* AgAlSiSe4 (I-4), -2% uniaxial strain along [001]: MS-B86bl strain-induced change in total energy 0.860 meV/atom, tension-positive uniaxial stress -0.501 GPa
* C16H14Br2CuN2O4 (C2/c): r2SCAN+rVV10 occupation n_2p per N atom 3.2, N 2p-band center vs. VBM (occupied states) -5.83 eV, occupation n_1s per H atom 0.7, H 1s-band center vs. VBM (occupied states) -6.54 eV, occupation n_3d per Cu atom 9.3, Cu 3d-band center vs. VBM (occupied states) -2.70 eV
* Cd0.371Zn0.629Se (F-43m), random alloy: r2SCAN+rVV10 E_f -0.8 eV/atom
* ZrTi2Co (P4/mmm): r2SCAN unscreened intraband plasma energy 4.13 eV, minimum unscreened plasma energy over polarizations 3.58 eV, lowest plasmon energy ħω_pl 16.20 eV, Q_LSP (−ε′/ε″) at 633 nm 0.02, solar absorptance α_s (opaque) 39 %, daylight transmittance of a 10 nm film 19 %